Within r²SCAN, CuBa₂O₂F₂ in I4/mmm, no. 139 is found to have a magnetic moment per formula unit of 0.00 μB.